First-principles data

Within HSE06, Li2BeP4O12 [P-42_1c, no. 114] is found to have a unit cell volume (38 atoms) of 445.7 Å³ and a volume per atom of 11.73 Å³.
Within PET-OMat-S (machine-learned potential), MnRh2Ga [Fm-3m] is found to have a unit cell volume (16 atoms) of 221.2 Å³.
cadmium carbodiimide (CdCN2) [R-3m, no. 166] was studied in PBEsol, where its unit cell volume (hexagonal axes) equals 157.3 Å³ and its number of atoms in the cell equals 12.
Within HSE06, ordered Sn0.4Si0.2Ge0.4 [R3m, no. 160] is found to have a unit cell volume (hexagonal axes) of 808.6 Å³ and a number of atoms in the cell of 30.